Simulation summary

| Formula | Symmetry | System | Functional | Result |
|---|---|---|---|---|
| Bi2Te1.867Se1.133 | #166 | substitutionally disordered alloy | r2SCAN+rVV10 | mean nearest neighbour distances (Bi–Te) 3.13 Å; mean nearest neighbour distances (Bi–Se) 3.01 Å |
| Nb0.5Ta0.5 | #229 | substitutionally disordered alloy | r2SCAN | mean nearest neighbour distances (Ta–Ta) 2.87 Å; mean nearest neighbour distances (Ta–Nb) 2.86 Å; mean nearest neighbour distances (Nb–Nb) 2.85 Å |